Within MACE-MPA-0 (machine-learned potential), Sb (Pm-3m) is found to have a volume of the conventional unit cell of 29.97 Å³ and a number of atoms in the cell of 1.

rhombohedral CHf2Mg (#166) was studied in r2SCAN+SOC, where its volume of the conventional unit cell (hexagonal axes, Z = 3) equals 215.7 Å³.

Within r2SCAN meta-GGA, orthorhombic CuLa2Mg4Ru (#38) is found to have a volume of the conventional unit cell of 373.8 Å³ and a number of formula units Z of 2.

Within SevenNet-l3i5 (machine-learned potential), triclinic Cu2GeSe2Te2Zn (#1) is found to have a volume of the conventional unit cell (Z = 1) of 200.9 Å³.

Within r2SCAN+U, orthorhombic BaNd2NiO5 (#71) is found to have a volume of the conventional unit cell of 267.7 Å³ and a number of atoms in the cell of 18.

Within r2SCAN meta-GGA, triclinic sodium orthotitanate (Na4TiO4) (#2) is found to have a volume of the conventional unit cell (Z = 2) of 248.9 Å³ and a volume per atom of 13.83 Å³.

Ir2GaB (Cmcm) was studied in r2SCAN meta-GGA, where its volume of the conventional unit cell equals 199.0 Å³ and its number of atoms in the cell equals 16.

NbCd3 (Pm-3m) was studied in DFT (PBEsol), where its volume of the conventional unit cell equals 76.07 Å³ and its number of formula units Z equals 1.

tetragonal BaCu2O2 (#141) was studied in r2SCAN meta-GGA, where its volume of the conventional unit cell (Z = 4) equals 329.2 Å³.

rhombohedral HoNaO2 (#160) was studied in r2SCAN meta-GGA, where its volume of the conventional unit cell (hexagonal axes, 12 atoms) equals 167.9 Å³.

tetragonal CdCs2H4 (#139) was studied in DFT (PBEsol), where its volume of the conventional unit cell (Z = 2) equals 271.9 Å³ and its volume per atom equals 19.42 Å³.

tetragonal AlAs4In5P2 (#99) was studied in DFT (PBEsol), where its volume of the conventional unit cell (Z = 1) equals 255.0 Å³.